First-principles data

At the r²SCAN+rVV10 level, LiLa2Ge3 [Fmmm] shows a unit-cell volume (Z = 8) of 1097 Å³ and a volume per atom of 22.85 Å³. According to PET-OMat-S (machine-learned potential), Ag3Pt [Pm-3m] has a unit-cell volume of 68.12 Å³ and a number of formula units Z of 1. According to DFT-PBEsol, LiGaS2 (lithium thiogallate) [Cm] has a unit-cell volume (Z = 2) of 142.7 Å³. At the PET-OMAD-S (machine-learned potential) level, GeSnC [I-4m2] shows a unit-cell volume of 219.1 Å³ and a number of atoms in the cell of 12.